Simulation summary

| formula | symmetry | method | remark | result |
|---|---|---|---|---|
| CdSnBr₆ | R3̄, rhombohedral | PBEsol | - | unit cell volume (hexagonal axes) 698.8 Å³; number of atoms in the cell 24; volume per atom 29.11 Å³ |
| NbV₃Au₃ | P6mm, hexagonal | r2SCAN | not the ground state; doubtful | volume of the unit cell 113.9 Å³; number of atoms in the cell 7 |
| U(C₂O₄)₂·2H₂O | C2/c, monoclinic | r2SCAN+rVV10 | - | cell volume 805.6 Å³; number of atoms in the cell 76; volume per atom 10.60 Å³ |
| PtCu3 | Fmmm | rev-vdW-DF2 | - | conventional cell volume (16 atoms) 203.8 Å³ |
| Be4SiGe3As4P4 | Cm | SevenNet-0 (machine-learned potential) | - | unit cell volume 597.2 Å³; number of formula units Z 2 |
| MgPbSSe | P6̄m2, hexagonal | HSE06 | - | unit cell volume (Z = 2) 187.8 Å³; volume per atom 23.48 Å³ |
| LuPt | Pnma, orthorhombic | r2SCAN | - | cell volume V (8 atoms) 165.5 Å³ |
| CrAu₃ | I4/mmm, tetragonal | HSE06 | - | unit cell volume (Z = 2) 137.0 Å³ |